DFT results

We ran r²SCAN on zirconium indium nitride (Zr$_4$In$_2$N) (space group I4$_1$/amd) and found that its ΔH$_f$ is -0.83 eV/atom.